DFT results

compound  symmetry  theory  remark  result
W2Mo2Mn  P4/nmm  r2SCAN meta-GGA  -  unit cell volume 1248 Å³; number of atoms in the cell 80
PdFe2Te4  C2/m  r2SCAN meta-GGA  doubtful  unit cell volume (14 atoms) 320.2 Å³
Tl5Os2Br12  P-1  r2SCAN+rVV10  -  unit cell volume 646.4 Å³; number of atoms in the cell 19; volume per atom 34.02 Å³
NaBi2  Fd-3m  r2SCAN+D3(BJ)  -  unit cell volume 807.0 Å³; number of formula units Z 8
EuAlTaO5  C2/c  r2SCAN meta-GGA  -  unit cell volume (Z = 4) 422.1 Å³
cubic potassium calcium chloride  -  GGA-PBE  -  unit cell volume (Z = 1) 157.5 Å³; volume per atom 31.49 Å³
Co3PdCu4Be2  P4/mmm  r2SCAN meta-GGA  -  unit cell volume (Z = 1) 107.4 Å³; volume per atom 10.74 Å³
Ti3Fe3Ir3In2Ga  Imm2  r2SCAN meta-GGA  -  unit cell volume 341.7 Å³; number of atoms in the cell 24